C3H5N (No. 62); r2SCAN+rVV10; hole mass along the b-axis: 1.5 m_e; hole effective mass along the c axis: 2.1 m_e; effective hole mass parallel to a: 8.0 m_e
Ni5O6 (No. 12); r2SCAN+U; effective mass of holes at 34° to the a-axis: 0.91 m_e; hole effective mass at 34 degrees from the direction perpendicular to the ab plane: 3.5 m_e; hole mass along the b-axis: 3.6 m_e
CeAg3Br7 (Cm); r2SCAN+rVV10; effective mass of holes normal to the (100) plane: 0.97 m_e; hole mass along the b-axis: 1.2 m_e; hole effective mass along the c axis: 21 m_e
Ba5O2Sb2 (No. 12); r2SCAN+rVV10; hole effective mass along the c axis: 0.80 m_e; hole mass along the b-axis: 5.2 m_e; effective mass of holes normal to the (100) plane: 7.0 m_e